First-principles data

crystal, space group, functional, result, observed
LaCo2Ni2B4, "P42, #77", PBE, crystal density 7.05 g/cc; atomization energy per atom 5.82 eV per atom; D(EF) 0.63 per eV per atom, -
Ba3Ac2Sb2Se3, "R3m, #160", r2SCAN+rVV10, crystal density 5.97 g/cc; E_hull (compound itself excluded from the hull) 45 meV per atom; atomization energy per atom 4.80 eV per atom, -
Cs2MnAuF8, "C2/m, #12", r2SCAN+U+rVV10, crystal density 5.11 g/cc; E_hull (compound itself excluded from the hull) 48 meV per atom, -
GaAl2P3, "P3m1, #156", PBEsol, crystal density 2.945 g/cc; mean nearest-neighbor separation 2.363 angstrom; lattice constant a 3.862 angstrom; length of lattice vector c 9.456 angstrom; average distance from the Al site to its 4 nearest neighbors 2.366 angstrom, -
KNaTeS2, "Pmn21, #31", r2SCAN, crystal density 3.05 g/cc; atomization energy per atom 2.88 eV per atom, -
KAs2BrCl6, "Ima2, #46", r2SCAN+rVV10, crystal density 2.65 g/cc; E_hull (compound itself excluded from the hull) 21 meV per atom; atomization energy per atom 2.75 eV per atom, -
Mg4P2Te, "R-3m, #166", r2SCAN+rVV10, crystal density 3.21 g/cc; E_hull (compound itself excluded from the hull) 31 meV per atom; atomization energy per atom 3.25 eV per atom, -
Zr2N2Se, "P63/mmc, #194", r2SCAN+rVV10, crystal density 6.32 g/cc; E_hull (compound itself excluded from the hull) -162 meV per atom; atomization energy per atom 6.80 eV per atom, -
Tl2Ra2O5, "Cc, #9", r2SCAN, crystal density 9.03 g/cc; E_hull (compound itself excluded from the hull) -30 meV per atom; atomization energy per atom 4.06 eV per atom, -
KI, P63/mmc, PBE, crystal density 2.97 g/cc; E_hull (compound itself excluded from the hull) 19 meV per atom; atomization energy per atom 2.57 eV per atom, "KI (Fm-3m): density 3.12 g/cm³ (293 to 298 K), cohesive energy 124.3 kcal/mol (298 K)"
CsGaTe2, I-4m2, r2SCAN+rVV10, crystal density 5.29 g/cc; atomization energy per atom 3.02 eV per atom, -
CH3Cl, "Cmc21, #36", r2SCAN+rVV10, crystal density 1.50 g/cc; E_hull (compound itself excluded from the hull) 65 meV per atom; atomization energy per atom 3.52 eV per atom, -
CaYFe3O8, "P1, #1", r2SCAN, crystal density 4.58 g/cc; E_hull (compound itself excluded from the hull) 45 meV per atom; atomization energy per atom 5.55 eV per atom, -
NaFeO2, P41212, PBE, crystal density 3.25 g/cc; E_hull (compound itself excluded from the hull) 8 meV per atom; atomization energy per atom 4.58 eV per atom, NaFeO2 (phase not stated): density 4.05 g/cm³
CsRuBr3, "P63/mmc, #194", r2SCAN, crystal density 5.03 g/cc; E_hull (compound itself excluded from the hull) 109 meV per atom; atomization energy per atom 3.18 eV per atom, -
CaPb(BO3)2, "R-3, #148", r2SCAN+rVV10, crystal density 5.26 g/cc; E_hull (compound itself excluded from the hull) -8 meV per atom; atomization energy per atom 5.90 eV per atom, -
PdHg2, "P4/mmm, #123", r2SCAN, crystal density 12.61 g/cc; E_hull (compound itself excluded from the hull) -8 meV per atom; atomization energy per atom 1.86 eV per atom; D(EF) 0.39 per eV per atom, -
cubic double perovskite Sr2AlTaO6, -, r2SCAN, crystal density 6.74 g/cc; E_hull (compound itself excluded from the hull) -55 meV per atom; atomization energy per atom 6.57 eV per atom, -
VCrB3, "Cmcm, #63", r2SCAN, crystal density 5.64 g/cc; E_hull (compound itself excluded from the hull) 5 meV per atom; atomization energy per atom 5.98 eV per atom, -
Mn4PdZn, "P4/mmm, #123", r2SCAN, crystal density 7.48 g/cc; E_hull (compound itself excluded from the hull) -35 meV per atom; atomization energy per atom 3.33 eV per atom; D(EF) 0.28 per eV per atom, -
ThSbTe, Immm, PBE, crystal density 8.23 g/cc; E_hull (compound itself excluded from the hull) 63 meV per atom; atomization energy per atom 4.78 eV per atom; D(EF) 0.31 per eV per atom, -
zuktamrurite (FeP2), -, r2SCAN+rVV10, crystal density 5.22 g/cc; E_hull (compound itself excluded from the hull) -43 meV per atom; atomization energy per atom 4.47 eV per atom, density 5.12 g/cm³ (X-ray)
K2NiMnCl6, P21/c, r2SCAN+U, crystal density 2.85 g/cc; E_hull (compound itself excluded from the hull) 22 meV per atom, -
LiMn2AgN, "P4/mmm, #123", r2SCAN, crystal density 6.08 g/cc; atomization energy per atom 3.52 eV per atom; D(EF) 0.291 per eV per atom, -